Computed values

crystal, space group, system, functional, remark, result
PtCo2Cr, "P4/mmm, No. 123", -, r²SCAN, -, nearest neighbours (Co–Co) 2.59 Å; nearest neighbours (Cr–Pt) 2.59 Å
Sc3Cu2CsTe6, "C2/m, No. 12", -, r²SCAN+rVV10, -, elastic constant (C44) 19.8 GPa; elastic constant (C55) 23.2 GPa; elastic constant (C66) 25.1 GPa; elastic constant (C15) 2.6 GPa; elastic constant (C25) 2.5 GPa; elastic constant (C35) -1.5 GPa
Hg4CaF12, "I4/mmm, No. 139", -, r²SCAN, -, plasma frequency 2.33 eV; rms Fermi velocity 3.38 ×10⁵ m/s; resistivity times mean free path 32.3 ×10⁻¹⁶ Ω m²; lowest plasma frequency 1.80 eV; highest plasma frequency 3.14 eV; resistivity times mean free path along best axis 20.3 ×10⁻¹⁶ Ω m²
PbCs3Ge2Br9, "P-3m1, No. 164", -, r²SCAN+rVV10, -, "band centre from the valence band top (filled shells, Ge 4s) -7.34 eV; electrons per atom (filled shells, Ge 4p) 1.7; electrons per atom (filled shells, Br 4p) 5.5; band centre from the valence band top (filled shells, Br 4p) -3.24 eV"
MnLa2N4, "Pnma, No. 62", "double counting: fixed, bands: r2scan, kelvin: 600", r²SCAN+DMFT at 600 K with a fixed double counting, -, "magnetic ions' share of the states at the poorer edge of the gap by DMFT, taken as 0 if there is no gap or a wide band sets it 0.00 %"
MgGa4O7, C2/c, holes, r²SCAN with spin–orbit coupling, -, Seebeck coefficient at 600 K (doping 1e+18 per cm³) 783 μV/K; Seebeck coefficient at 600 K (doping 1e+19 per cm³) 585 μV/K; Seebeck coefficient at 600 K (doping 1e+20 per cm³) 388 μV/K; Seebeck coefficient at 600 K (doping 1e+21 per cm³) 199 μV/K
CaGeO3 wollastonite, -, mobile holes (h⁺), r²SCAN with spin–orbit coupling, "The holes are so heavy that they may hop rather than move in bands, which the calculation assumes", Seebeck coefficient at 900 K (doping 1e+18 per cm³) 834 μV/K; Seebeck coefficient at 900 K (doping 1e+19 per cm³) 636 μV/K; Seebeck coefficient at 900 K (doping 1e+20 per cm³) 437 μV/K; Seebeck coefficient at 900 K (doping 1e+21 per cm³) 241 μV/K
(1 0 0) IrNi7 surface, "Fm-3m, No. 225", terminated by 4 Ni over Ni3Ir, r²SCAN, -, work function 4.91 eV